Computed values

According to LDA, Heusler Ni2NbGa has a volume of the unit cell (16 atoms) of 200.8 Å³ and a volume per atom of 12.55 Å³.
According to rev-vdW-DF2, SnGe7Se5Te3 (space group No. 6) has a volume of the unit cell of 412.9 Å³, a number of formula units Z of 1 and a volume per atom of 25.80 Å³.
At the r2SCAN+U level, V3O2F6 (space group No. 2) shows a volume of the unit cell of 261.6 Å³, a number of formula units Z of 2 and a volume per atom of 11.89 Å³.
At the r2SCAN+rVV10 level, TiAgAu2P5 (space group No. 6) shows a volume of the unit cell of 1243 Å³ and a number of formula units Z of 8.
According to r2SCAN+D3(BJ), ZrTi2Se3H3I3 (space group Cm) has a volume of the unit cell (24 atoms) of 462.2 Å³ and a volume per atom of 19.26 Å³.
According to PET-OMat-S (machine-learned potential), Tl2PdClBr3 (space group Amm2) has a volume of the unit cell of 499.6 Å³, a number of atoms in the cell of 14 and a volume per atom of 35.68 Å³.
According to SevenNet-l3i5 (machine-learned potential), Pd4Au3In2 (space group No. 12) has a volume of the unit cell (Z = 2) of 313.3 Å³.
At the HSE level, Pd6Pt (space group No. 12) shows a volume of the unit cell (Z = 2) of 208.7 Å³.
At the PET-OMat-S (machine-learned potential) level, antiperovskite Co3PdN shows a volume of the unit cell (Z = 1) of 54.77 Å³.
According to r²SCAN, NdFeRh3B (space group No. 191) has a volume of the unit cell (12 atoms) of 182.3 Å³.
According to r²SCAN, Ba3Ir2O9 (space group No. 167) has a volume of the unit cell (hexagonal axes, Z = 6) of 1225 Å³.
At the r²SCAN level, MnTiVS4 (space group Cm) shows a volume of the unit cell of 247.2 Å³ and a number of atoms in the cell of 14.
According to PET-OMat-S+D3(BJ) (machine-learned potential), tetragonal silver indium diselenide has a volume of the unit cell (Z = 4) of 444.3 Å³.
According to LDA, BaMg (space group No. 123) has a volume of the unit cell of 74.07 Å³ and a number of atoms in the cell of 2.
At the GGA-PBEsol level, FeTeSe (space group No. 31) shows a volume of the unit cell of 108.6 Å³ and a number of formula units Z of 2.
According to optB88-vdW, Au2SnSb (space group No. 123) has a volume of the unit cell (Z = 1) of 97.45 Å³.
At the GFN1-xTB (tight binding) level, Si7C (space group No. 215) shows a volume of the unit cell of 151.1 Å³ and a number of formula units Z of 1.
According to r2SCAN+rVV10, Sr2BiGaS5 (space group No. 36) has a volume of the unit cell (36 atoms) of 870.8 Å³ and a volume per atom of 24.19 Å³.
At the r2SCAN+D3(BJ) level, Sr2Nb2O7 (space group C2/m) shows a volume of the unit cell of 388.8 Å³, a number of formula units Z of 2 and a volume per atom of 17.67 Å³.
According to r2SCANh, KAg7B24O40 (space group P1) has a volume of the unit cell of 670.3 Å³ and a number of atoms in the cell of 72.
According to r²SCAN, TlTh2(PO4)3 (space group No. 15) has a volume of the unit cell of 983.5 Å³ and a number of atoms in the cell of 72.
At the HSE level, Hg2Zn2S3Se (space group No. 8) shows a volume of the unit cell of 378.1 Å³ and a number of formula units Z of 2.
At the r2SCAN+SOC level, UV2 (space group No. 227) shows a volume of the unit cell (24 atoms) of 385.1 Å³.
At the GGA-PBEsol level, TiPdGe (space group No. 189) shows a volume of the unit cell (Z = 3) of 137.1 Å³.
According to GGA-PBE, SrRh2 (space group Fd-3m) has a volume of the unit cell (Z = 8) of 467.5 Å³.
According to r2SCAN+rVV10, GaSiO3 (space group No. 4) has a volume of the unit cell of 546.8 Å³ and a number of atoms in the cell of 40.
According to GGA-PBEsol, InAlO3 (space group No. 11) has a volume of the unit cell (10 atoms) of 125.7 Å³.
According to r²SCAN, tetragonal lanthanum dicarbide (space group No. 139) has a volume of the unit cell of 102.7 Å³ and a number of atoms in the cell of 6.
According to r²SCAN, Mn2NiCuSb2 (space group No. 216) has a volume of the unit cell of 1720 Å³ and a number of formula units Z of 16.
According to r2SCAN+rVV10, Mg3PtSi3Ge2 (space group No. 189) has a volume of the unit cell (Z = 1) of 152.6 Å³.
At the r²SCAN level, BeCd3Te4 (space group No. 115) shows a volume of the unit cell of 255.0 Å³ and a number of formula units Z of 1.
According to r²SCAN, SnSi5 (space group No. 156) has a volume of the unit cell (6 atoms) of 134.2 Å³ and a volume per atom of 22.36 Å³.